We ran r²SCAN on Sr3Ni3Ga8 (space group Immm) and found that its free-carrier plasma energy without interband screening is 3.37 eV, its lowest unscreened intraband plasma energy over electric-field directions is 3.01 eV, its energy of the lowest-lying plasmon is 13.06 eV, its −ε1/ε2 at 633 nm is 0.14, its opaque-surface solar absorptance α_sol is 42 % and its visible light transmission (VLT) through a 10 nm film is 25 %.
We ran r²SCAN on YCu6In6 (space group Immm) and found that its Y 4d partial density of states at the Fermi level per eV per Y atom is 0.53, its Cu 3d partial density of states at the Fermi level per eV per Cu atom is 0.062, its In 5s partial density of states at the Fermi level per eV per In atom is 0.046 and its In 5p partial density of states at the Fermi level per eV per In atom is 0.22.
We ran r²SCAN on ordered Sc₀.₆₂₅Ga₀.₃₇₅N (space group R-3m, #166) and found that its lowest zone-centre optic mode frequency (negative when imaginary) is 65.47 cm-1, its isotropic average of the lattice thermal conductivity tensor at 300 K is 8.946 W/mK, its lattice contribution to the thermal conductivity normal to the c axis at 300 K is 9.761 W/mK and its lattice thermal conductivity (κxx + κyy + κzz)/3 at 300 K with one isotope per element is 8.983 W/mK.
When K₅SrNa₂Ag₄As₄ (space group P1, #1) (long dopant–dopant distance) is calculated with vdW-DF-C09 (remark: doubtful: it includes the strain energy of another functional's geometry), the E_int of the pair (< 0 for attraction) is 0.067 eV.
We ran r2SCAN + spin-orbit coupling on TaNiB₂ (space group Pnma, #62) (remark: The undoped crystal's own electrons and holes change the coefficient by 10 μV/K or more up to 10²¹ per cm³ at 300 K, up to 10²¹ at 600 K and up to 10²¹ at 900 K, and the second set's often at heavier doping and lower temperature too. Those values hang on the overlap, and on giving electrons and holes the same relaxation time. r2SCAN can close a real gap. HSE06 gives these bands no gap) and found that its undoped Seebeck coefficient α at 300 K (scattering rate ∝ DOS) is -6 uV/K, its undoped Seebeck coefficient α at 600 K (scattering rate ∝ DOS) is -9 uV/K and its undoped Seebeck coefficient α at 900 K (scattering rate ∝ DOS) is -9 uV/K.
We ran r²SCAN on TiCrPt₆ (space group P4/mmm, #123) and found that its interband ε2 at 3 eV is 24 and its interband ε2 at 5 eV is 6.1.
When Ta₄V₃ (space group P6/mmm, #191) is calculated with r²SCAN, the unit cell dimension a is 4.968 Å, the lattice constant c is 5.293 Å, the density ρ is 12.87 g/cm3 and the avg. NN distance rNN is 2.619 Å.
When C6H14N2Te10 (space group P-1) is calculated with r2SCAN+D4, the static dielectric constant ε0 is 13.
We ran r2SCAN with HSE06 band edges on Co_Ta in orthorhombic tritantalum pentanitride (equilibrated with the material's decomposition phases, lattice site 4c (0, 0.2, 0.25)) (remark: further charges may be stable) and found that its defect formation energy of the -4 charge state for EF at the valence band edge is 11.12 eV.
We ran r2SCAN+rVV10 on La₄Bi₂Sb (space group I-42d, #122) and found that its DOS at the Fermi level (SOC included) is 0.92 per eV per atom.
When Ru6Cu3Sb8 (space group P-3m1) is calculated with r²SCAN, the Bader partial charge averaged over Ru sites is -0.43 e, the Bader partial charge averaged over Cu sites is 0.12 e and the Bader partial charge averaged over Sb sites is 0.28 e.
When fluorite-type CoSi2 (space group Fm-3m) (+2% biaxial strain in the (001) plane, other dimensions held) is calculated with GGA-PBEsol, the basal-plane ρλ is 9.279 10⁻¹⁶ Ω m², the ρ × λ parallel to the c axis is 9.752 10⁻¹⁶ Ω m², the E_strain is 12.57 meV per atom and the mean in-plane normal stress in the tension-positive convention is 7.668 GPa.
We ran r2SCAN+U on KMnCrF₆ (space group P-31c, #163) and found that its absolute difference between majority- and minority-spin VBM energies is 2.96 eV and its energy separation between the spin-up and spin-down conduction band minima is 0.86 eV.
We ran r2SCAN+D3(BJ) on CF₂O₃S₂ (space group P3₁21, #152) and found that its theoretical E_gap is 3.0 eV.
We ran RPA@r2SCAN on LiBaAs (space group P-6m2, #187) and found that its enthalpy of formation is -1.1 eV atom⁻¹.
We ran r2SCAN+U on Ba₂YFeO₅ (space group Cmc2₁, #36) and found that its conduction-band density-of-states effective mass is 11 m₀, its NC (300 K) is 9.4e+20 cm^-3, its energy separation to the next conduction band of the same spin is 0.00 eV, its hole effective mass mh* is 13 m₀, its density of states effective mass of holes is 12 m₀ and its valence band effective density of states Nv at 300 K is 1.1e+21 cm^-3.
When CeBi₂O₄Te (space group P4/mmm, #123) is calculated with r2SCAN+U, the real part of the dielectric function at 633 nm is 11 and the ε2 at 633 nm is 5.7.
When Sc₂Pd₂Au (space group P4/mbm, #127) is calculated with r²SCAN, the Sc 3d partial density of states at the Fermi level per eV per Sc atom is 1.08, the Pd 4d partial density of states at the Fermi level per eV per Pd atom is 0.13 and the Au 5d partial density of states at the Fermi level per eV per Au atom is 0.064.
We ran HSE on BaAg₂SiSe₂S₂ (space group Fmm2, #42) and found that its theoretical minimum vertical gap between the valence and conduction bands is 2.19 eV and its theoretical Eg (with SOC) is 1.60 eV.
When NbRhPd2 (space group P4/mmm) is calculated with r²SCAN, the bulk modulus B0 is 234 GPa.
We ran r²SCAN on Ti6PtBi (space group Pm-3) and found that its bulk modulus B0 is 136 GPa.
When Sc₄MgHf (space group P4/mmm, #123) is calculated with r²SCAN, the interband ε2 at 0.5 eV is 80, the interband ε2 at 0.75 eV is 70, the interband ε2 at 1 eV is 30, the interband ε2 at 1.25 eV is 22, the interband ε2 at 1.5 eV is 21 and the interband ε2 at 2 eV is 14.
We ran r²SCAN on Y₄Ga₆Al₇ (space group Im-3m, #229) and found that its EFG Vzz (Y) is 5.80 ×10²¹ V/m², its asymmetry parameter η of the Y EFG tensor is 0.00, its EFG Vzz (Ga) is 2.86 ×10²¹ V/m², its asymmetry parameter η of the Ga EFG tensor is 0.00, its magnitude of e²qQ/h at the Ga site is 11.8 MHz and its highest nuclear quadrupole resonance frequency of gallium is 5.91 MHz.
When ordered PbSe₀.₂₅S₀.₇₅ (space group Pm-3m, #221) is calculated with PET-OMAD-S (machine-learned potential), the G_VRH is 24.62 GPa, the E_VRH is 63.99 GPa, the ω_max(Γ) of the simulation cell is 100.5 cm-1, the mixing energy relative to PbSe and PbS in the Fm-3m structure is 8.498 meV per atom, the Hill-averaged Poisson ratio is 0.300 and the aggregate compressional wave velocity VP is 3.304 km s⁻¹.
We ran r²SCAN on Ba4IrIn (space group C2/c) and found that its magnetic moment is 0.0 μB per atom.
When In₀.₄₃₇₅Al₀.₀₆₂₅Ga₀.₅As₀.₅P₀.₅/In₀.₁₈₇₅Al₀.₈₁₂₅As₀.₂₅P₀.₆₂₅Sb₀.₁₂₅ (substrate: GaAs(110)) is calculated with HSE06 + spin-orbit coupling, the band offset CBM(second layer) − CBM(first layer) is 0.046 eV, the band offset VBM(first layer) − VBM(second layer) is 0.257 eV, the theoretical band gap of the first layer is 1.473 eV and the theoretical band gap of the second layer is 1.777 eV.
When Y₂ScZrP₄ (space group P2/m, #10) is calculated with r²SCAN, the DOS(EF) is 0.20 per eV per atom.
When Cs₂HgSiSe₄ (space group I-4, #82) is calculated with PET-OMAD-S (machine-learned potential), the C44 is 6.48 GPa, the Hill-averaged Poisson ratio is 0.363, the aggregate compressional wave velocity VP is 2.464 km s⁻¹, the polycrystalline shear wave velocity is 1.141 km s⁻¹ and the θD from elastic constants is 119.7 K.
When Ba₄Lu₂O₄(O₂)₃ (space group P-1, #2) is calculated with HSE, the cell volume per atom is 17 Å³ per atom.
When Sc₂SnS (space group R-3m, #166) is calculated with r²SCAN, the σ_abs/V for a small spherical nanoparticle in water at λ = 400–700 nm is 22 μm²/μm³ and the σ_abs/V for a small spherical nanoparticle in water at λ = 700–1350 nm is 4.7 μm²/μm³.
When YSc₅Zn₄ (space group P4/mmm, #123) is calculated with r²SCAN, the Drude plasma frequency is 3.00 eV, the rms electron group velocity at EF is 2.79 ×10⁵ m/s, the ρ0 × λ is 16.4 ×10⁻¹⁶ Ω m², the smallest principal plasma frequency is 2.24 eV, the plasma frequency along the direction where it is highest is 3.32 eV and the resistivity × MFP along the best axis is 14.1 ×10⁻¹⁶ Ω m².
We ran r2SCAN+rVV10 on stannite Cu2ZnSiTe4 (space group I-42m) and found that its γ_(001) for the most stable termination is 0.404 J m⁻².